rhombohedral SSeSn2 (R-3m) by r2SCAN+rVV10 → conventional cell volume (hexagonal axes) 305.5 Å³, number of formula units Z 3
La2NiZn (Amm2) by r²SCAN → unit cell volume (Z = 2) 204.6 Å³, volume per atom 25.57 Å³
AlN (P63/mmc) by PET-OMat-S+D3(BJ) (machine-learned potential) → unit cell volume 33.54 Å³, number of atoms in the cell 4
CsInCl3 (I4/m) by r2SCAN+D4 → cell volume 3185 Å³, number of atoms in the cell 100
Pt3FePdNi3 (P4mm) by GGA-PBEsol → unit-cell volume 103.3 Å³, number of formula units Z 1
tetragonal BaAu2O4 (barium gold oxide) (I41/a) by r²SCAN → unit cell volume 430.1 Å³, number of formula units Z 4
monoclinic O4SiSn (P21) by SevenNet-l3i5 (machine-learned potential) → volume of the unit cell 227.0 Å³, number of formula units Z 2
monoclinic NaMnMoN3 (sodium manganese molybdenum nitride) (Cc) by HSE → unit-cell volume 342.5 Å³, number of atoms in the cell 24, volume per atom 14.27 Å³
hexagonal La-Mg-Bi compound La3MgBi5 (P63/mcm) by r2SCAN+rVV10 → conventional cell volume 544.5 Å³, number of atoms in the cell 18, volume per atom 30.25 Å³
cubic Ca-La-Pd-Au compound CaLaPdAu (F-43m) by LDA → volume of the unit cell 360.5 Å³, number of atoms in the cell 16, volume per atom 22.53 Å³
Sr2Pt2SiP (P-6m2) by r²SCAN → unit-cell volume 136.0 Å³, number of formula units Z 1, volume per atom 22.67 Å³
monoclinic LaScTa2O8 (lanthanum scandium tantalum oxide) (Cm) by SevenNet-l3i5 (machine-learned potential) → conventional cell volume (24 atoms) 333.9 Å³, volume per atom 13.91 Å³
hexagonal TaNbInC (tantalum niobium indium carbide) (P-6m2) by GGA-PBEsol → unit cell volume (8 atoms) 123.1 Å³
LiYTe2 (C2/m) by HSE → cell volume V 496.3 Å³, number of formula units Z 4
orthorhombic Zr-Ir-Be compound ZrIrBe (Pmma) by r²SCAN → conventional cell volume 260.1 Å³, number of atoms in the cell 18, volume per atom 14.45 Å³
monoclinic BeVF5 (beryllium vanadium fluoride) (C2/c) by r2SCAN+U → unit cell volume 336.3 Å³, number of atoms in the cell 28
triclinic iron(II) titanate (P-1) by r2SCAN+U → volume of the unit cell (10 atoms) 105.6 Å³
Hf2TiRu3Fe3Ge3 (Imm2) by HSE → conventional cell volume 328.2 Å³, number of formula units Z 2
PbSnSSe (R3m) by PET-OMat-S (machine-learned potential) → cell volume (hexagonal axes, Z = 3) 330.0 Å³, volume per atom 27.50 Å³
tetragonal Ir-Co-Ru compound Ir12Co2Ru (I4/m) by r²SCAN → volume of the unit cell 416.1 Å³, number of formula units Z 2
RbLi2Mg2F7 (I4/mmm) by r²SCAN → unit-cell volume 267.6 Å³, number of formula units Z 2, volume per atom 11.15 Å³
fluorite-type cobalt disilicide by GFN1-xTB (tight binding) → conventional cell volume (12 atoms) 164.2 Å³, volume per atom 13.68 Å³
rhombohedral Sr-Ca-Rh-Mg compound SrCaRh3Mg (R3m) by HSE → unit cell volume (hexagonal axes, 18 atoms) 346.0 Å³
BaLaS2 (R-3m) by r2SCAN+rVV10 → unit-cell volume (hexagonal axes) 339.8 Å³, number of atoms in the cell 12